Computed values

Compound	Symmetry	Theory	Result
Ba3Rh4Zn2	C2/m, No. 12	r2SCAN	Bader volume averaged over Ba sites 27.4 Å3; Bader volume averaged over Rh sites 24.1 Å3; Bader volume averaged over Zn sites 18.3 Å3
VCrGaC	P-3m1	r2SCAN	Bader volume averaged over V sites 9.4 Å3; Bader volume averaged over Cr sites 9.9 Å3; Bader volume averaged over Ga sites 17.3 Å3; Bader volume averaged over C sites 10.2 Å3